{"compound": "MoRu2Ag", "space_group": "P4/mmm, no. 123", "method": "PBEsol", "cell volume [Å³]": 58.99, "number of atoms in the cell": 4, "volume per atom [Å³]": 14.75}